We ran HSE06+D3(BJ) on Al2Se5 [C2/m, monoclinic] and found that its unit-cell volume is 325.9 Å³ and its number of formula units Z is 2.
When Co2Pd2Ni3 [Imm2] is calculated with GGA-PBEsol, the unit-cell volume is 164.2 Å³ and the number of formula units Z is 2.
When CSi7 [R3m] is calculated with LDA, the unit-cell volume (hexagonal axes) is 417.8 Å³ and the number of formula units Z is 3.
We ran r2SCAN+D4 on AlGa3N3Sb [Cm, monoclinic] and found that its unit-cell volume is 230.0 Å³, its number of atoms in the cell is 16 and its volume per atom is 14.37 Å³.
We ran GGA-PBEsol on VSbO2Se2 [Cmmm] and found that its unit-cell volume is 204.4 Å³ and its number of formula units Z is 2.
We ran r²SCAN on GaLaCa3Sb4 [Pca21, orthorhombic] and found that its unit-cell volume (Z = 8) is 2259 Å³.
We ran r²SCAN on NbIn2PO8 [Amm2, orthorhombic] and found that its unit-cell volume (Z = 2) is 320.7 Å³.
We ran r²SCAN on Pb2In4Cd2Mn [C2/m, monoclinic] and found that its unit-cell volume (Z = 2) is 459.2 Å³.
When Cs3Rb3H3Br2Cl [Cm] is calculated with AM05, the unit-cell volume (Z = 2) is 901.2 Å³.
When Al2PAs [P3m1, trigonal] is calculated with SevenNet-l3i5 (machine-learned potential), the unit-cell volume is 88.18 Å³ and the number of formula units Z is 1.
When AlGa2InAs4 [Cm, monoclinic] is calculated with PET-OMat-S (machine-learned potential), the unit-cell volume is 402.3 Å³ and the number of formula units Z is 2.
When MgHgTe2 [P3m1] is calculated with WC, the unit-cell volume (8 atoms) is 275.5 Å³.